Calculated properties

Q: What does r²SCAN+rVV10 give for Ag₂BaSnS₄(001) [I222] covered by TaN(100) [Fm3̄m] (remark: this method failed a lab check: work of separation)?
A: The work of separation per unit area is 1.18 J/m2.